DFT results

Within r2SCAN, F<sub>5</sub>Fr<sub>2</sub>Zn (space group P4/mmm) is found to have a shortest Zn–F bond length of 1.88 Å and a shortest Fr–F bond length of 3.17 Å.
Within HSE06, BGa<sub>2</sub>N<sub>2</sub>P (space group Imm2) is found to have a computed E<sub>gap</sub> of 2.20 eV.
The (100) surface of Ca3PtZn3 (space group C2/m) (ending in Ca over Zn) was studied in r2SCAN, where its WF equals 2.89 eV.
Within r2SCAN, a defect pair of a substitutional zinc impurity at the aluminum site and a hydrogen interstitial defect in sapphire (alumina) is found to have a (+/2+) defect level above the top of the valence band of -0.37 eV, a (0/+) defect level above the top of the valence band of 0.19 eV and a (2−/0) defect level above the top of the valence band of 5.19 eV.
Within r2SCAN, La6CrGe2S14 (space group P1) (remark: without LO-TO splitting) is found to have a highest Γ-point phonon frequency of 426 cm⁻¹.
As<sub>5</sub>HfSc<sub>4</sub> (space group Immm) was studied in r2SCAN, where its mean Sc Bader volume equals 11.0 Å3, its mean Hf Bader volume equals 14.2 Å3 and its mean As Bader volume equals 28.9 Å3.
Rb3LiCo2F9 (space group P-1) was studied in r²SCAN+U, where its computed E<sub>gap</sub> equals 0.07 eV.
Within r²SCAN with HSE06 band edges, Zr on Y's site in A-type Y2O3 (space group P-3m1) (in the growth that favours it most) is found to have a formation energy (E<sub>F</sub> = E<sub>g</sub>/2) of -0.63 eV.
Cl<sub>8</sub>CsFe<sub>2</sub>Pb (space group P-1) was studied in r²SCAN+U+rVV10, where its ΔH<sub>f</sub> equals -1.33 eV atom⁻¹.
Within r2SCAN, ordered Hf<sub>0.5</sub>Ti<sub>0.5</sub>B<sub>2</sub> (space group P6/mmm) is found to have an interband contribution to ε<sub>2</sub> at 0.5 eV of 31, an interband contribution to ε<sub>2</sub> at 0.75 eV of 33, an interband contribution to ε<sub>2</sub> at 1 eV of 34, an interband contribution to ε<sub>2</sub> at 1.25 eV of 33, an interband contribution to ε<sub>2</sub> at 1.5 eV of 29 and an interband contribution to ε<sub>2</sub> at 2 eV of 23.
Within r²SCAN+U, MgO<sub>12</sub>V<sub>5</sub> (space group P1) (temp. 300 K) is found to have a lattice contribution to the thermal conductivity along a within one grain of size 100 nm of 2.4 W/m-K, a κ<sub>L</sub> along b in a single 100 nm grain of 1.6 W/m-K and an intragranular κ<sub>lat</sub> along the c axis (grain size 100 nm) of 1.7 W/m-K.
Al<sub>4</sub>La<sub>2</sub>Pt<sub>3</sub>Sc (space group P-4m2) was studied in r2SCAN, where its shortest Pt–Al bond length equals 2.50 Å, its shortest Sc–Al bond length equals 2.76 Å and its shortest La–Al bond length equals 3.26 Å.
Within r2SCAN, the 193Ir Mössbauer spectrum of InIrMg<sub>2</sub> (space group I-4m2) is found to have a δ<sub>IS</sub> (Ir, rel. to Ir metal) of -0.33 mm/s.
Au<sub>4</sub>Ca<sub>4</sub>Sr<sub>3</sub> (space group Immm) was studied in r2SCAN, where its daylight transmission at 10 nm thickness equals 47 %, its hyperbolic spectral bandwidth Δ(ħω) equals 0.00 eV and its average interband contribution to Im(ε) in the 800–2500 nm range equals 29.
Al<sub>3</sub>Rh<sub>4</sub>Sc (space group Pmmm) (cell parameters taken from ScRh<sub>4</sub>Ga<sub>3</sub>) was studied in LDA (VWN), where its computed E<sub>gap</sub> equals 0.00 eV.
Within r2SCAN, Nb2Cr4C3 (space group Pmma) is found to have a ΔH<sub>f</sub> of -0.22 eV atom⁻¹.